At the r2SCAN meta-GGA level, CaAl$_{2}$SiN$_{4}$ (#31) shows a formation energy per atom of -1.46 eV atom⁻¹.
According to r2SCAN meta-GGA, Cu3PSe4 (I-42m) has a formation energy per atom of -0.20 eV atom⁻¹.